Calculated properties

PBEsol+SOC run on Sr2GeTe2F2 [No. 115] finished: lowest zone-center optical phonon frequency (negative if imaginary) = 36.30 cm⁻¹
SOGGA run on AlTa2 [No. 139] finished: lowest zone-center optical phonon frequency (negative if imaginary) = 149.0 cm⁻¹
PET-OMat-S (machine-learned potential) run on BiTl4 [No. 164] finished: lowest zone-center optical phonon frequency (negative if imaginary) = 16.03 cm⁻¹
PET-OMat-S (machine-learned potential) run on AgZnScY [No. 216] finished: lowest zone-center optical phonon frequency (negative if imaginary) = 83.67 cm⁻¹
HSE12 run on ZnCuAgSiSe4 [No. 82], +1% biaxial strain in the (100) plane, other dimensions held finished: lowest zone-center optical phonon frequency (negative if imaginary) = 53.69 cm⁻¹
PET-OMat-S (machine-learned potential) run on TaWAl10 [P312] finished: lowest zone-center optical phonon frequency (negative if imaginary) = 118.0 cm⁻¹
DFT-PBEsol run on GaInZn2Sr [No. 107] finished: lowest zone-center optical phonon frequency (negative if imaginary) = 41.62 cm⁻¹, ab-plane electron-phonon resistivity at 300 K = 19.46 μΩ·cm, phonon-limited electrical resistivity ρc at 300 K = 14.72 μΩ·cm, λ = 0.507, 300 K electron mean free path = 8.196 nm
rVV10 run on HfSTe [P-6m2] finished: lowest zone-center optical phonon frequency (negative if imaginary) = 18.53 cm⁻¹
DFT-PBEsol run on Ge3Pb3C2 [No. 160] finished: lowest zone-center optical phonon frequency (negative if imaginary) = 19.52 cm⁻¹
DFT-r2SCAN run on InAg8Au2Sb [No. 12], at 5 GPa finished: lowest zone-center optical phonon frequency (negative if imaginary) = 55.39 cm⁻¹
LDA+SOC run on GaNaFr2F6 [No. 225] finished: lowest zone-center optical phonon frequency (negative if imaginary) = 67.60 cm⁻¹
rVV10 run on Ti3S2Se4 [P3m1], +1% biaxial strain in the (0001) plane, other dimensions held finished: lowest zone-center optical phonon frequency (negative if imaginary) = 23.61 cm⁻¹
PET-OMat-S (machine-learned potential) run on Hg3BeS4 [No. 121] finished: lowest zone-center optical phonon frequency (negative if imaginary) = 34.78 cm⁻¹
DFT-PBEsol run on AgTiB [No. 63], +2.4% biaxial strain in the (100) plane, other dimensions held finished: lowest zone-center optical phonon frequency (negative if imaginary) = 134.5 cm⁻¹
DFT-HSE06 run on CrB-type YGe [No. 63] finished: lowest zone-center optical phonon frequency (negative if imaginary) = 110.7 cm⁻¹
DFT-r2SCAN run on Ba4Cd2Sb3P [Cm], on the lattice of Ba4Zn2Sb3P finished: lowest zone-center optical phonon frequency (negative if imaginary) = 48.33 cm⁻¹
DFT-PBEsol run on BaCaS2 [R-3m], -0.8% biaxial strain in the (0001) plane finished: lowest zone-center optical phonon frequency (negative if imaginary) = 107.7 cm⁻¹
rVV10 run on C3IN [No. 11], at 6 GPa finished: lowest zone-center optical phonon frequency (negative if imaginary) = 63.46 cm⁻¹
DFT-PBEsol run on In4ZnP4Se [No. 160] finished: lowest zone-center optical phonon frequency (negative if imaginary) = 36.01 cm⁻¹
DFT-HSE06 run on Ga3AlCaO7 [No. 1], +2% uniaxial strain along [010], other dimensions held finished: lowest zone-center optical phonon frequency (negative if imaginary) = 92.19 cm⁻¹
DFT-PBEsol run on In2AgCa3 [No. 123] finished: lowest zone-center optical phonon frequency (negative if imaginary) = 61.96 cm⁻¹
DFT-PBEsol run on Ni2Co [No. 63] finished: lowest zone-center optical phonon frequency (negative if imaginary) = 188.9 cm⁻¹
MACE-MPA-0 (machine-learned potential) run on Mo2Sr2NO5 [No. 123] finished: lowest zone-center optical phonon frequency (negative if imaginary) = 52.13 cm⁻¹
optB88-vdW run on TaTi2Sb [No. 123] finished: lowest zone-center optical phonon frequency (negative if imaginary) = 115.0 cm⁻¹
DFT-r2SCAN run on Cd4SnGeO8 [C2/m], +1.5% biaxial strain in the (010) plane finished: lowest zone-center optical phonon frequency (negative if imaginary) = 57.58 cm⁻¹
DFT-r2SCAN run on TiGeO4 [No. 18] finished: lowest zone-center optical phonon frequency (negative if imaginary) = 165.8 cm⁻¹, average lattice thermal conductivity at 300 K = 10.07 W m-1 K-1, κl,avg (300 K, no isotope scattering) = 10.18 W m-1 K-1
PET-OMat-S (machine-learned potential) run on InPtPdTi [No. 216] finished: lowest zone-center optical phonon frequency (negative if imaginary) = 59.14 cm⁻¹
DFT-PBEsol run on ordered In0.8Ga0.2Sb [No. 44], +2.4% biaxial strain in the (001) plane, other dimensions held finished: lowest zone-center optical phonon frequency (negative if imaginary) = 37.18 cm⁻¹
DFT-HSE06 run on Y6P3TeSe2 [C2/m] finished: lowest zone-center optical phonon frequency (negative if imaginary) = 94.56 cm⁻¹
PET-MAD-S 1.6 (machine-learned potential) run on SnInCu [No. 131] finished: lowest zone-center optical phonon frequency (negative if imaginary) = 65.58 cm⁻¹
DFT-r2SCAN run on CdSb2 [I4122], -0.75% biaxial strain in the (110) plane finished: lowest zone-center optical phonon frequency (negative if imaginary) = 37.28 cm⁻¹
DFT-PBEsol run on Au4Hf [No. 87], +1% uniaxial strain along [001], other dimensions held finished: lowest zone-center optical phonon frequency (negative if imaginary) = 76.38 cm⁻¹